* Hg4 S1 Se2 Te1 [#115]: DFT-PBEsol unit-cell volume 235.4 Å³, number of formula units Z 1, volume per atom 29.43 Å³